First-principles data

r2SCAN+rVV10 gives Rb2VS3 (Cmcm, no. 63) an energy above the hull (EAH) of 27 meV atom⁻¹, an E_coh of 4.01 eV per atom and a density ρ of 3.23 g/cm3.

r2SCAN+rVV10 predicts that C10H6BrNO2 (P-1, no. 2) has a C11 of 16.2 GPa, a C12 of 9.0 GPa, a C13 of 4.9 GPa, a C22 of 26.0 GPa, a C23 of 13.7 GPa and a C33 of 32.0 GPa.

r²SCAN gives TcBe22 (Fd-3m, no. 227) an average self-force constant of Tc of 287 N/m and an average self-force constant of Be of 150 N/m.

r2SCAN+rVV10 with HSE06 band edges predicts that Cmce Ga(100) on Pnma GeSe(100) (remark: this method failed a lab check: a barrier's change between two metals on one substrate) has an electron injection barrier of 0.76 eV and a hole injection barrier of 0.57 eV.

DD-RSH-CAM with spin-orbit coupling predicts that Ba(BF4)F (P21, no. 4) has a calculated bandgap energy of 14.1 eV.

r²SCAN gives BeCd3Te3Se (R3m, no. 160) a lattice parameter a of 8.828 Å, a cell parameter along the c axis of 10.69 Å, a density ρ of 5.580 g/cm3 and an average distance from each atom to its closest neighbor of 2.520 Å.

TPSS gives LiCuZnHfS4 (P222) (-2% uniaxial strain along [010]) a hole eff. mass (directional harmonic avg.) of 1.520 m_e.

G0W0+BSE predicts that powellite (CaMoO4) has a binding energy of the first direct exciton of 1.368 eV, an energy of the lowest optically active exciton of 4.477 eV and a n_BSE(589 nm) of 2.046. As measured, it has a refractive index of 1.974 (powellite, tetragonal, at 589 nm).

PET-OMat-S (machine-learned potential) gives Ta5Al2C3 (R-3m) (remark: without LO-TO splitting) a highest-frequency Γ mode without LO–TO splitting of 650 cm-1.

HSE06 predicts that Hg-site Li (LiHg) in Hg2GeSiAs4 (I-4, no. 82) (Wyck. 2c, x/a = 0, y/b = 0.5, z/c = 0.25) has an acceptor ionization energy (0/-) of 0.04 eV and a (0/-) defect level below the bottom of the conduction band of 0.05 eV.

r2SCAN+rVV10 predicts that P-62m Pd2Si(11-21) on P42/mnm SnO2(101) has a shortest distance across the interface of 1.69 Å and a dipole-induced potential shift at the interface of -0.80 eV.

r2SCAN+rVV10 predicts that glassy HfO2–Al2O3–MgO (64.4 mol% HfO2, 13 mol% Al2O3, 22.6 mol% MgO) (remark: a learned potential made the glass) has a density ρ of 7.31 g/cm3.

the study of a defect (r2SCAN+rVV10, against HSE06's band edges) predicts that a H interstitial defect (H_i) in Pb3SnTe4 (P4/mmm, no. 123) has a defect formation energy (DFE) with EF at the center of the band gap, under defect-favoring growth conditions of 1.76 eV.

r2SCAN + spin-orbit coupling gives alpha-RuP4 (P21/c) (remark: The undoped crystal's own electrons and holes change the coefficient by 10 μV/K or more up to 10¹⁹ per cm³ at 900 K, and the second set's often at heavier doping and lower temperature too. Those values hang on the gap, and on giving electrons and holes the same relaxation time. r2SCAN usually makes a gap too narrow. HSE06 gives these bands a gap of 1.49 eV) an intrinsic conductivity per unit relaxation time (σ/τ) at T = 600 K of 0.0022 ×10¹⁸ per Ω m s and an intrinsic conductivity per unit relaxation time (σ/τ) at T = 900 K of 0.089 ×10¹⁸ per Ω m s.

r²SCAN predicts that tolovkite (IrSbS) (at 300 kelvin) has a third-order anharmonic force in classically sampled thermal configurations as a percent of the harmonic force of 11, a four-phonon scattering as a percentage of all scattering of heat-carrying phonons of 3 and a tunnelling contribution as a percentage of thermal conductivity of 0.00.

r²SCAN predicts that Ga-site Si (SiGa) in Co2Ga2Sn (P-3m1, no. 164) (16.7% Si substitution) has a DOS near EF (about ±0.4 eV) of 0.618 states/eV per atom.

r²SCAN predicts that copper dissolved at low concentration in Ta2Si2C5 (P-3m1, no. 164) has a copper heat of solution of 1.03 eV, a Cu solution enthalpy at saturation of 1.03 eV, a V(cell with one Cu solute) − V(pristine cell) of 5.5 Å3 and a heat of solution at saturation minus that from the element of 0.00 eV.

r²SCAN gives CaCu2P4 (Fddd, no. 70) a ρλ product along the least favorable axis of 96.2 ×10⁻¹⁶ Ω m².

r²SCAN gives KPb2BiSe2S2 (R-3m, no. 166) a net spin moment of 0.0 Bohr magnetons per atom.

HSE06 predicts that C-site Ni (NiC) in 3C-SiC has a (2+/+) defect level above the top of the valence band of 1.72 eV, a (2+/+) defect level below the bottom of the conduction band of 0.51 eV, a (+/0) defect level above the top of the valence band of 2.02 eV and a donor ionization energy (+/0) of 0.21 eV.

r2SCAN with HSE06 band edges predicts that TaPd2/Ge(111) (remark: this method failed its lab check) has an electron injection barrier of 0.62 eV and a hole injection barrier of 0.03 eV.

HSE06 gives In on Ge's site in amorphous GeO2 (mean over sites) (remark: this method failed its lab check; a learned potential made the glass; only 2 of 6 sites gave a value) a (-/2-) defect level above the top of the valence band of 6.05 eV and a (-/2-) defect level below the bottom of the conduction band of -0.78 eV.

r²SCAN gives NbRh2 (Pnma) a volume per atom of 15 Å^3/atom.

r²SCAN predicts that the (110) surface of Cu2In2SeS3 (C2) (ending in Se over In, from the bulk band edges) has a surface electron affinity χ of 4.8 eV.

r2SCAN+rVV10 predicts that the (31-42) surface of Ho7PtI12 (R-3) (ending in Ho over Ho5PtI12) has a γ_surf of 0.5 J m⁻².

r2SCAN+rVV10 predicts that C14H18Br2I2N2 (P-1) has an effective mass of holes at an angle of 6° to [110] of 3.8 m_e and an effective mass of holes at an angle of 3° to [101] of 20 m_e.

Boltzmann equation in r2SCAN gives Rb2Pb2O3 (I213) (temperature: 300) an average lattice thermal conductivity at 300 K (r2SCAN) of 1.07 W/(m·K), a lattice thermal conductivity along the least conductive direction at 300 K (BTE, r2SCAN) of 1.07 W/(m·K), a ratio of largest to smallest principal lattice thermal conductivity at 300 K from the phonon Boltzmann equation at the r²SCAN level of 1.00, a mean ratio of phonon line width to phonon frequency at 300 K (DFT-BTE, r2SCAN) of 5.86 % and an off-diagonal share of the lattice thermal conductivity at 300 K from r2SCAN Boltzmann transport of 17.29 %.

GGA-PBEsol predicts that LaLu5WO12 (P1) has a Voigt–Reuss–Hill shear modulus of 62.86 GPa, a modulus of elasticity (Hill average) of 165.4 GPa, a Poisson's ratio from the Hill-averaged bulk and shear moduli of 0.316, a longitudinal wave speed cL in a polycrystal of 5.027 km s⁻¹ and a vt (polycrystal) of 2.607 km s⁻¹.

r²SCAN predicts that Y2FeSi (Amm2) has a 4d-projected electron count per Y site in the occupied bands of 2.1, a band center ε_4d − EF of occupied Y states of -1.69 eV, a 3d-projected electron count per Fe site in the occupied bands of 6.6, a band center ε_3d − EF of occupied Fe states of -2.64 eV, a 3p-projected electron count per Si site in the occupied bands of 3.3 and a band center ε_3p − EF of occupied Si states of -2.37 eV.

GGA-PBEsol gives Sc4Te5S (P-1, no. 2) a heat of formation of -1.3 eV per atom.

r²SCAN gives Cu2HgSnSTe3 (Cm, no. 8) (pressure: 1.5 GPa) a calculated bandgap energy of 0.0 eV.

GGA-PBEsol gives RbCsS (P4/nmm, no. 129) a me* of 0.35 m_e.